First-principles data

La2IrCu3Ga4 (P-4m2) by r2SCAN -> cell volume V (Z = 1) 184.3 Å³, volume per atom 18.43 Å³